Calculated properties

Formula  Symmetry  Case  Theory  Computed band gap [eV]  experiment
chalcopyrite-ordered Ga₂SbAs  -  -  GW (G₀W₀@r2SCAN)  1.1  GaAs0.5Sb0.5 (alloy, F-43m): band gap = 0.81 eV
SrAl₄O₇  C2/c, No. 15  +2% strain along the [010] axis, no transverse cell relaxation  DD-r2SCANH  7.5  SrAl4O7 (C2/c): optical gap = 5.11 eV (powder, doped with 15% Dy3+, combustion synthesis, UV absorption)
Al6Si5  R-3c  -  revPBE0  1.7  -
Zr₁₀CrW  P1̄, No. 2  -  HISS  0.0  -
CdHgZn2Te4  P-42m  -  evGW0@r2SCAN  1.3  -
La₅Ag₄Cu(101) surface  P4/mmm, No. 123  film thickness 14.5 Å  HSE06  0.0  -
AgSc₅S₈  F4̄3m, No. 216  -  HSE06  2.4  -
Y₂Au₂ZnHg₂  P1, No. 1  -  BEEF-vdW  0.0  -
Ba₃Pt₂As₄  C2/m, No. 12  -  HSE06  0.0  -
Pt(NH3)4Cl2  I4/mmm  -  HSE06  4.3  -
PuHCl₅  C2/c, No. 15  -  HSE06  2.4  -
CdSiS₃  R3̄, No. 148  -  DSH  2.4  -
BaAgF₆(010) surface  C2/m, No. 12  film thickness 7.7 Å  LDA  0.0  -
Ag2Au9Zn  P4/mmm  -  r2SCAN  0.0  -
Sc4AuAg2Cd  R-3m  -  HSE06  0.0  -
InGa₃PSb₃(010) surface  P1, No. 1  film thickness 10.7 Å  r2SCAN  0.8  -